Formula, Symmetry, Case, Method, Result
Cl3 P1 Sr3, "Pm-3m, cubic", -, r2SCAN, "lowest q = 0 optical phonon frequency ν_opt (minus sign if imaginary) 67.18 cm⁻¹; average lattice thermal conductivity at 300 K 3.466 W/m-K; isotopically pure lattice thermal conductivity κ_pure at 300 K, averaged over x, y and z 3.487 W/m-K"
C1 Ge2 Mn6 N1, "P-4m2, tetragonal", -, r2SCAN, atomic volume 13 A^3/atom
Ca3 Ga8, "Immm, orthorhombic", -, r2SCAN, interband ε2 at 3 eV 17; interband ε2 at 5 eV 6.7
Be1 Cd2 Mg1 Te4, "Cm, monoclinic", -, r2SCAN-L, BeCd3Te4–BeMg3Te4 mixing energy (Cm endmembers as reference) 6.031 meV per atom
CuGaAl2, Cmcm, -, r2SCAN, Cu-site Vzz -1.67 ×10²¹ V/m²; copper electric field gradient (EFG) asymmetry parameter 0.74; magnitude of the Cu quadrupole coupling constant 8.88 MHz; Cu NQR frequency ν_NQR (highest line) 4.83 MHz; Ga-site Vzz 4.98 ×10²¹ V/m²; gallium electric field gradient (EFG) asymmetry parameter 0.55
Ir1 Nb1 Rh1 W1, "I-4m2, tetragonal", recoil-free γ-ray resonance absorption by iridium-193, r2SCAN, "δIS (Ir, rel. to Ir metal) 1.18 mm/s"
tantalum dioxychloride, "Cmcm, orthorhombic", -, r2SCAN+rVV10, hull distance 9 meV per atom; cohesive energy per atom 6.52 eV per atom; calculated density 6.54 g/cc; formation enthalpy with spin-orbit coupling -2.682 eV per atom
Al1 Ba1 Ga1 O4, "P6_3, hexagonal", -, PBEsol, ⟨ε∞⟩ 3.248; directionally averaged long-wavelength refractive index 1.802; birefringence (ne − no) -0.006